When PdCr6S8 (space group R-3) is calculated with r2SCAN, the ΔE_hull is 149 meV atom⁻¹, the E_coh is 4.05 eV per atom and the ρ is 4.17 g/cc.

We ran r2SCAN on GaMo4Se8 (space group Imm2) and found that its ΔE_hull is 15 meV atom⁻¹, its E_coh is 4.21 eV per atom and its ρ is 6.69 g/cc.

We ran r2SCAN+rVV10 on C12H18O5 (space group Pc) and found that its ΔE_hull is 170 meV atom⁻¹, its E_coh is 4.61 eV per atom and its ρ is 1.40 g/cc.

We ran r2SCAN on K2B4O5(OH)4·H2O (space group P-1) and found that its ΔE_hull is 0.0 meV atom⁻¹, its E_coh is 5.09 eV per atom and its ρ is 2.14 g/cc.

Experimentally, Cs2CO3 (P21/c) has a density of 4.24 g/cm³. We ran r2SCAN on Cs2CO3 (space group Pnma) and found that its ΔE_hull is 0.0 meV atom⁻¹, its E_coh is 4.79 eV per atom and its ρ is 4.12 g/cc.

We ran r2SCAN+U+rVV10 on KAlVBr6 (space group P-31c) and found that its ΔE_hull is 69 meV atom⁻¹ and its ρ is 3.64 g/cc.

When cubic elpasolite Cs2NaYF6 is calculated with r2SCAN, the ΔE_hull is 0.0 meV atom⁻¹, the E_coh is 4.79 eV per atom and the ρ is 4.44 g/cc.

When Ac2MnSnO6 (space group C2/m) is calculated with r2SCAN+U, the ΔE_hull is 0.0 meV atom⁻¹, the ρ is 8.53 g/cc and the spin-orbit-corrected formation energy per atom is -2.928 eV per atom.